Computed values

Q: What does PET-OMat-S (machine-learned potential) give for TaWMo₂P₄ [Amm2, #38]?
A: The volume of the unit cell is 238.4 Å³ and the number of formula units Z is 2.

Q: What does r²SCAN+rVV10 give for Tl₃(SeO₃)F [R3m, #160]?
A: The cell volume (hexagonal axes) is 485.3 Å³ and the number of formula units Z is 3.